Computed values

Compound; Symmetry; Method; Result
ZrTe2; P-3m1; r2SCAN+rVV10; "unit cell volume 92.61 Å³; number of formula units Z 1"
LaSc2Zn9; R-3m, #166; r²SCAN; "cell volume V (hexagonal axes) 618.5 Å³; number of atoms in the cell 36"
Cu3GeO4; I-42m; r2SCAN+rVV10; "volume of the conventional unit cell 184.5 Å³; number of formula units Z 2"
TiTa8AlC6; P-6m2, #187; PET-OMat-S (machine-learned potential); "unit cell volume 209.2 Å³; number of formula units Z 1"
LaIr2SnSb; P4/nmm, #129; r²SCAN; "cell volume 216.9 Å³; number of formula units Z 2"
ZrTiC; Imma, #74; r²SCAN; "unit cell volume 369.8 Å³; number of formula units Z 8"
Au3AgZn2; P4/mmm; LDA; volume of the conventional unit cell (Z = 1) 92.22 Å³
In5AsSb4; I-4; LAK; unit cell volume (20 atoms) 720.4 Å³